Mg2CdZn2S5 (I-4m2); r2SCAN with spin–orbit coupling; split-off energy Δso 0.062 eV; spin-splitting energy ΔE (VB) 0.00 meV; SOC-induced conduction-band spin splitting 0.00 meV